tetragonal zirconium trialuminide by EAM (force field) → unit-cell volume 295.5 Å³, number of formula units Z 4
SrSbN in P21/m by PET-OMAD-S (machine-learned potential) → volume of the unit cell 140.1 Å³, number of atoms in the cell 6
Fe₄Co₄SiGe₃ in P1̄, no. 2 by PET-OMat-S (machine-learned potential) → unit cell volume 279.9 Å³, number of atoms in the cell 24
NiGaZn₂ in P4/mmm, no. 123 by PBE → conventional cell volume 57.77 Å³, number of atoms in the cell 4